First-principles data

Calculations on Zn2ZrO4 in Fd-3m with DFT-LDA yield a conventional cell volume (Z = 8) of 623.5 Å³ and a volume per atom of 11.13 Å³.

Calculations on Yb2Fe12P7 in P-6 with r2SCAN meta-GGA yield a conventional cell volume of 270.9 Å³ and a number of atoms in the cell of 21.

With GGA-PBE, we obtain for CsRbSn2Cl6 in P4/mmm a conventional cell volume of 355.5 Å³, a number of formula units Z of 1 and a volume per atom of 35.55 Å³.

Calculations on zinc-blende AlAs in F-43m with PET-OMat-S (machine-learned potential) yield a conventional cell volume of 188.4 Å³ and a number of formula units Z of 4.

Calculations on CsSnI2Br perovskite in P4/mmm with GGA-PBEsol yield a conventional cell volume of 219.8 Å³, a number of atoms in the cell of 5 and a volume per atom of 43.97 Å³.

Calculations on ordered Mg0.25Zn0.75S in P3m1 with GGA-PBEsol yield a conventional cell volume (8 atoms) of 160.2 Å³.

Calculations on BeAl2Si3O10 in P-1 with r2SCAN meta-GGA yield a conventional cell volume of 277.4 Å³, a number of atoms in the cell of 32 and a volume per atom of 8.670 Å³.

Calculations on RbGaC2O6 in R-3 with GGA-PBEsol yield a conventional cell volume (hexagonal axes, 30 atoms) of 379.6 Å³.